Computed values

* InTl3S3 (space group P2_1/m, monoclinic): r2SCAN+rVV10 average volume per atom 26.5 Å³/atom